Calculated properties

Crystal	Space group	Method	Absolute value of eQV_zz/h at the chromium nucleus [MHz]	Maximum chromium nuclear quadrupole resonance (NQR) frequency [MHz]	O-site V$_{zz}$ [×10²¹ V/m²]	η of the EFG at O	Absolute value of eQV_zz/h at the oxygen nucleus [MHz]	Maximum oxygen nuclear quadrupole resonance (NQR) frequency [MHz]
scandium chromite (ScCrO$_3$)	P2$_1$3	r²SCAN+U	2.90	1.45	4.58	0.34	2.84	0.833